Task: estimate the rev-vdW-DF2 result for ZrMo2O8 [P-3m1].
Answer: unit cell volume (Z = 1) 178.5 Å³ and volume per atom 16.23 Å³

Task: estimate the r2SCAN+D4 result for natalyite (NaVSi2O6).
Answer: unit cell volume (Z = 4) 423.2 Å³

Task: estimate the r2SCAN result for tetragonal Ir8Co [I4/mmm].
Answer: unit cell volume (18 atoms) 248.5 Å³

Q: What does optB86b-vdW give for tetragonal W2Mo2GeSi7 [P4mm]?
A: The cell volume V is 165.5 Å³ and the number of formula units Z is 1.

Task: estimate the r2SCAN result for tetragonal RuCo2Al3 [P4/mmm].
Answer: unit-cell volume (Z = 1) 71.99 Å³

Q: What does Stillinger-Weber (force field) give for orthorhombic Cd5STe4 [Imm2]?
A: The volume of the unit cell is 639.0 Å³ and the number of formula units Z is 2.

Task: estimate the r2SCAN result for cubic Ba2AuAs [Fm-3m].
Answer: unit cell volume 508.0 Å³ and number of atoms in the cell 16

Task: estimate the PET-OMat-S (machine-learned potential) result for CoAu4Cu3 [P3m1].
Answer: unit cell volume (8 atoms) 121.1 Å³